DFT results

Calculations on SrAu2BiSb (strontium gold bismuth antimonide) (P2_1/m) with r2SCAN+rVV10 yield a resistivity times mean free path along worst axis of 103 ×10⁻¹⁶ Ω m².

Calculations on BaLa5Ag6 intermetallic (Cmmm) with r2SCAN yield a resistivity times mean free path along worst axis of 18.6 ×10⁻¹⁶ Ω m².

Calculations on La2Pt3Zn2 intermetallic (Cmcm) with r2SCAN yield a resistivity times mean free path along worst axis of 23.4 ×10⁻¹⁶ Ω m².

With r2SCAN, we obtain for BaZn11 intermetallic (I4_1/amd) a resistivity times mean free path along worst axis of 29.7 ×10⁻¹⁶ Ω m².

With r2SCAN, we obtain for Au2ZnSn intermetallic (P2_1/m) a resistivity times mean free path along worst axis of 12.2 ×10⁻¹⁶ Ω m².

With r2SCAN, we obtain for NbV2Pd9 (P4/mmm) a resistivity times mean free path along worst axis of 28.4 ×10⁻¹⁶ Ω m² and a spin polarisation of current of -13 %.

With r2SCAN, we obtain for Sr2Rh4InGe3 (P-4m2) a resistivity times mean free path along worst axis of 31.6 ×10⁻¹⁶ Ω m².

Calculations on MgPt2In4 intermetallic (R-3m) with r2SCAN yield a resistivity times mean free path along worst axis of 25.2 ×10⁻¹⁶ Ω m².